Compound & Space group & Theory & Result \\
\hline
ZrIr3B4 & P6_3/m & r2SCAN & N(EF) with SOC 0.33 per eV per atom; spin-orbit-corrected cohesive energy E_coh 6.74 eV per atom \\
HfZr2IrCu2Al3 & Amm2 & r2SCAN & N(EF) with SOC 0.71 per eV per atom; spin-orbit-corrected cohesive energy E_coh 5.34 eV per atom \\
Ti2IrPt & Cmmm & r2SCAN & N(EF) with SOC 0.73 per eV per atom; spin-orbit-corrected cohesive energy E_coh 6.14 eV per atom \\
HfPdSi & P21/m & r2SCAN & N(EF) with SOC 0.24 per eV per atom \\
Ti2Ir3Al & Cmmm & r2SCAN & N(EF) with SOC 0.82 per eV per atom; spin-orbit-corrected cohesive energy E_coh 6.27 eV per atom \\
TaRu7 & P-6m2 & r2SCAN & N(EF) with SOC 1.01 per eV per atom; spin-orbit-corrected cohesive energy E_coh 6.38 eV per atom \\
Sc4C2BiS & P-6m2 & r2SCAN & N(EF) with SOC 0.23 per eV per atom \\
BaSrPt2Ga4 & Amm2 & r2SCAN & N(EF) with SOC 0.45 per eV per atom \\
CaAu8Bi3 & R3m & r2SCAN & N(EF) with SOC 0.31 per eV per atom \\
MoCr2Pt8 & C2/m & r2SCAN & N(EF) with SOC 0.83 per eV per atom \\
Th5Bi3 & P6_3/mcm & r2SCAN+rVV10 & N(EF) with SOC 1.19 per eV per atom \\
Ba4AuI2Br & P2/m & r2SCAN+rVV10 & N(EF) with SOC 0.55 per eV per atom \\